Calculated properties

formula	space group	method	result
HgZnSeTe	P3m1	r²SCAN	unit-cell volume 116.0 Å³; number of formula units Z 1
GeSb2Te4	I-4m2	SevenNet-0 (machine-learned potential)	unit-cell volume 455.7 Å³; number of formula units Z 2
RbCu3Br2Cl2	C2	r²SCAN	volume of the unit cell 429.9 Å³; number of atoms in the cell 16; volume per atom 26.87 Å³
HgMnV2O6	I41/amd	r2SCAN+U	unit cell volume 872.0 Å³; number of formula units Z 4